DFT results

At the r²SCAN level, Sr3Mg2Al9 [Immm, orthorhombic] shows a hyperbolic window width of 0.00 eV and a ⟨ε2^inter⟩ (800–2500 nm) of 31. According to r²SCAN, Cu2RuGa [P4/mmm] has a hyperbolic window width of 0.00 eV and a ⟨ε2^inter⟩ (800–2500 nm) of 24.